First-principles data

double perovskite Sr₂DyRuO₆
functional: r²SCAN
Sr RMS displacement per axis at 298 K: 0.088 Å
Dy RMS displacement per axis at 298 K: 0.062 Å
Ru RMS displacement per axis at 298 K: 0.053 Å
O RMS displacement per axis at 298 K: 0.090 Å

Ag2SeO4 (space group Fddd)
functional: r²SCAN
frequency of the most intense IR-active phonon: 804 cm⁻¹
intensity of the strongest IR band: 582 km/mol
summed IR intensity ΣI_IR: 2493 km/mol
highest polar LO phonon frequency: 853 cm⁻¹

Ba₂ErTaO₆ (barium erbium tantalum oxide) (space group I4/m, no. 87)
functional: HSE
remark: 4f levels left out
calculated energy gap: 5.07 eV

Ni₅Nb(PO₄)₆ (space group R3, no. 146)
functional: HSE
calculated direct band gap: 1.05 eV

Ag-Au-Ga compound AgAu₆Ga (space group Amm2, no. 38)
functional: r²SCAN
reflectivity for light of wavelength 450 nm: 56 %
reflectivity for light of wavelength 550 nm: 73 %
reflectivity for light of wavelength 633 nm: 80 %
reflectivity for light of wavelength 650 nm: 81 %

Ca3PbS4 (space group P4/mmm)
functional: GGA-PBEsol
wavenumber of the lowest-lying optical phonon at the Brillouin zone centre (negative if imaginary): 52.35 cm⁻¹

hafnium carbodiimide (Hf(CN₂)₂) (space group Pbcn, no. 60)
functional: HSE
calculated direct band gap: 3.85 eV
bandgap calculated with spin–orbit coupling (SOC): 3.86 eV

Heusler Co₂TiSi, neutral Si monovacancy (V(Si)), Si-rich growth conditions
functional: r²SCAN
remark: ends as Co on Si's site beside a vacancy of Co
unrelaxed formation energy E_f: 4.48 eV
change in net magnetic moment: -2 μB

SrCaO2 (space group P4/mmm), 3 + 3 superlattice
functional: RS-DDH
calculated energy gap: 5.72 eV

Heusler FeCo₂Ga, ε_biax = +2.4% in the (001) plane, all other strains zero
functional: HSE03
density of states N(E) averaged over approximately E_F ± 0.2 eV: 0.664 states/eV per atom
spin polarisation in the vicinity of the Fermi level: -63.07 %
maximum local spin moment: 3.281 μB
strain-induced change in total energy: 6.023 meV atom⁻¹
average in-plane normal stress (+ tensile, − compressive): 4.532 GPa

Si2Te3 (space group C2), (001) surface
functional: r²SCAN
surface semilocal ionization energy: 5.28 eV
semilocal electron affinity χ = E_vac − E_C: 3.82 eV

zircon-type hafnium orthosilicate, antisite Si on the Hf sublattice adjacent to antisite Si on the Hf sublattice (Si(Hf)–Si(Hf))
functional: HSE
metastable ε(1-/0) − E_v: 4.12 eV
metastable E_c − ε(1-/0): 3.12 eV
metastable ε(2-/1-) − E_v: 3.97 eV
metastable E_c − ε(2-/1-): 3.28 eV

La-Mg-Ag compound La₃Mg₇Ag₄ (space group C2/m, no. 12)
functional: r²SCAN
interband contribution to ε_2 at 3 eV: 5.5
interband contribution to ε_2 at 5 eV: 4.4

Y-Ir-Zn compound Y₃Ir₃Zn (space group Cmcm, no. 63)
functional: r²SCAN
real part of the dielectric function at 633 nm: -1.6
imaginary dielectric function ε_2(633 nm): 18

Ni-Ir-Sn compound NiIrSn₄ (space group P4/mmm, no. 123)
functional: r²SCAN
first-neighbor distance r(Ni–Sn): 2.70 Å
first-neighbor distance r(Ir–Sn): 2.74 Å

InSbSe₃ (space group Pnma, no. 62)
functional: r²SCAN+rVV10
n(In 5s) per atom summed over filled states: 1.0
occupied In 5s band centre relative to the VBM: -5.61 eV
n(In 5p) per atom summed over filled states: 1.6
n(Sb 5s) per atom summed over filled states: 1.9
occupied Sb 5s band centre relative to the VBM: -8.21 eV
n(Sb 5p) per atom summed over filled states: 2.5

ZrSnPt₃Se₁₀ (zirconium tin platinum selenide) (space group P3m1, no. 156), (0001) in-plane biaxial strain of +1.6%
functional: r²SCAN+D3(BJ)
density of states N(E) averaged over approximately E_F ± 0.4 eV: 0.171 states/eV per atom
strain-induced change in total energy: 5.840 meV atom⁻¹
average in-plane normal stress (+ tensile, − compressive): 2.543 GPa

Ca₂Mg₂CuP₃ (calcium magnesium copper phosphide) (space group P6₃/mmc, no. 194), 300 K
functional: r²SCAN
κ_ph ∥ a: 6.0 W/m-K
LTC along the b-axis: 6.0 W/m-K
κ_L,c: 3.7 W/m-K

CrIrBr₆ (chromium iridium bromide) (space group C2, no. 5)
functional: r²SCAN+U+rVV10
site-resolved magnetic moment (Cr): 2.91 μB

InGa₂Sb₃ (indium gallium antimonide) (space group Cc, no. 9), antisite In on the Ga sublattice (In(Ga)), 4a (0.5, 0.25, 1.0), allowed μ_i giving the lowest defect ΔH_f
functional: r²SCAN+rVV10 with HSE06 band edges
midgap formation energy: 0.05 eV

dimagnesium silicide (Mg₂Si) (space group Fm3̄m, no. 225)
functional: GGA-PBEsol
heat of formation: -0.16 eV/atom
experiment: formation enthalpy -63.59 kJ/mol (cubic)

AlSbSeCl₄ (space group I4̄, no. 82)
functional: r²SCAN+rVV10
n(Al 3p) per atom summed over filled states: 1.5
n(Sb 5s) per atom summed over filled states: 1.9
occupied Sb 5s band centre relative to the VBM: -7.37 eV
n(Sb 5p) per atom summed over filled states: 2.3
n(Se 4p) per atom summed over filled states: 4.3
occupied Se 4p band centre relative to the VBM: -1.82 eV

AuSb₂P (space group Cm, no. 8)
functional: r²SCAN
DOS at E_F with SOC: 0.31 per eV per atom

La-Ag-Zn compound La₄AgZn₃ (space group P4/mmm, no. 123)
functional: HSE03
density of states N(E) averaged over approximately E_F ± 0.4 eV: 0.847 states/eV per atom

NpPuO₆Br₂ (space group C2/m, no. 12)
functional: r²SCAN+U
transport spin polarization P_t: -19 %

Ti4IrZn3 (space group P4/mmm)
functional: BEEF-vdW
density of states N(E) averaged over approximately E_F ± 0.2 eV: 0.890 states/eV per atom

Cs2Sn(IO3)6 (space group R-3), at 300 K
functional: r²SCAN
κ_ph ∥ a: 0.99 W/m-K
LTC along the b-axis: 0.99 W/m-K
κ_L,c: 1.1 W/m-K

CsNdO₂ (cesium neodymium oxide) (space group P6₃/mmc, no. 194)
functional: r²SCAN
n(Cs 5p) per atom summed over filled states: 5.9
occupied Cs 5p band centre relative to the VBM: -7.75 eV
n(Nd 5d) per atom summed over filled states: 1.3
occupied Nd 5d band centre relative to the VBM: -1.40 eV
n(O 2p) per atom summed over filled states: 5.0
occupied O 2p band centre relative to the VBM: -0.88 eV

Sr-Cu-Ga-Sn compound Sr₂Cu₄Ga₃Sn (space group P4̄m2, no. 115)
functional: PET-OMAD-S (machine-learned potential)
remark: doubtful: the cell is unstable against strain in DFT
G_VRH: 20.12 GPa
modulus of elasticity (Hill average): 54.81 GPa
single-crystal elastic constant C11: 114.9 GPa
single-crystal elastic constant C12: 23.97 GPa
single-crystal elastic constant C13: 55.31 GPa
single-crystal elastic constant C33: 97.28 GPa

amorphous Al38B37Si25 oxynitride with 32% N
functional: r²SCAN+rVV10
remark: a learned potential made the glass
mass per unit volume: 2.572 g cm⁻³
elastic modulus: 121.357 GPa
average cation coordination number: 3.737
average bond length: 1.662 Å
energy of formation: -2.256 eV/atom

Co2Te3O8 (space group C2/c)
functional: r²SCAN+U
electron density-of-states effective mass: 4.4 m₀
conduction band effective density of states N_c at room temperature: 2.3e+20 cm^-3
energy of the next same-spin conduction band above the lowest conduction band: 0.00 eV
effective hole mass: 6.8 m₀
hole DOS mass m_dh: 6.1 m₀
valence-band effective DOS at room temperature: 3.7e+20 cm^-3

MgCdTe2 (space group P3m1)
functional: HSE06 + SOC
Seebeck coefficient S (undoped, DOS scattering, 900 K): -618 μV K⁻¹